DFT results

Rb$_2$PdCl$_3$F (Amm2)
functional: r2SCAN+rVV10
electron mass (along b): 0.72 m_e
electron mass (along c): 1.1 m_e
electron mass (along a): 12 m_e

(210)-oriented HfZrSb surface (Pnma)
functional: DFT (r2SCAN)
surface energy: 1.40 J/m2

FrHo$_5$S$_8$ (C2/m)
functional: r2SCAN+rVV10
remark: 4f levels left out
energy above hull: 1 meV/atom
density: 5.83 g/cm³
formation energy with spin-orbit coupling: -2.339 eV/atom

Ba$_3$Sr$_3$Ag$_2$Au (P$\bar{6}$2m)
functional: DFT (r2SCAN)
nearest neighbours (Sr–Au): 3.38 Å
nearest neighbours (Sr–Ag): 3.43 Å
nearest neighbours (Ba–Au): 3.61 Å

Sn(100) on W2C(111) (ζ-Fe2N structure)
functional: r2SCAN+rVV10
work of separation: 2.37 J/m²
work of adhesion (at most twice the metal's surface energy): 1.19 J/m²
contact angle: 0 degrees
spacing: 1.59 Å

PdCuGe (C2/m)
functional: DFT (r2SCAN)
field gradient Vzz (Pd): -2.89 ×10²¹ V/m²
field gradient's asymmetry (Pd): 0.65
quadrupole coupling size (Pd): 46.1 MHz
highest NQR line (Pd): 12.9 MHz
field gradient Vzz (Cu): 1.31 ×10²¹ V/m²
field gradient's asymmetry (Cu): 0.51

La$_5$IrIn (P4/mmm)
functional: DFT (r2SCAN)
mean Bader charge (La): 0.87 e
mean Bader charge (Ir): -2.44 e
mean Bader charge (In): -1.90 e

hcp thallium(10$\bar{1}$1) on an orthorhombic Rb$_2$PtS$_2$(011) substrate
functional: r2SCAN+rVV10 with HSE06 band edges
remark: this method failed a lab check: a barrier's change between two metals on one substrate
electron barrier: 1.10 eV
hole barrier: 1.31 eV

(10$\bar{1}$4)-oriented LaAgTeS surface (R$\bar{3}$m), terminated by AgS over LaTe, from the bulk band edges
functional: r2SCAN+rVV10
surface electron affinity: 3.19 eV

Cs2AcBiS4 (P2/m)
functional: r2SCAN+rVV10
mean Bader basin volume (Cs): 37.6 Å³
mean Bader basin volume (Bi): 23.4 Å³
mean Bader basin volume (Ac): 24.9 Å³
mean Bader basin volume (S): 33.8 Å³

Mg$_3$RhCu$_2$ (P$\bar{3}$m1)
functional: DFT (r2SCAN)
electrons per atom (filled shells, Rh 4d): 9.0
band centre from the Fermi level (filled shells, Rh 4d): -2.10 eV
electrons per atom (filled shells, Cu 3d): 9.9
band centre from the Fermi level (filled shells, Cu 3d): -3.17 eV

In$_5$P$_4$As (I$\bar{4}$m2)
functional: DFT (r2SCAN)
volume: 26.3 Å³/atom

LiZnH$_3$ (P2$_1$/m)
functional: r2SCAN+rVV10
formation energy: -0.16 eV/atom

TaRh$_2$Te$_6$ (C2/m)
functional: r2SCAN+rVV10
mean interband ε2 from 800 to 2500 nm: 30

orthorhombic yttrium orthoaluminate, Va$_\text{O}$, Wyckoff site 4c, atomic coordinates 0.48, 0.25, 0.58
functional: hybrid DFT (HSE06)
remark: further charges may be stable
emission width at 300 K (electron capture at charge +2): 0.73 eV

Sc$_{12}$Os$_3$Br$_{16}$ (P$\bar{1}$), Os-189 Moessbauer spectrometry
functional: r2SCAN+rVV10
mean isomer shift against a source of ¹⁸⁹Ir: -1.81 mm/s